Task: estimate the DFT (r2SCAN) result for Sc$_2$GeTe$_4$ (C2/m).
Answer: volume 30.1 Å³/atom

Q: What does DFT (r2SCAN) give for Hf3Zr2N4 (C2/m)?
A: The volume is 13.1 Å³/atom.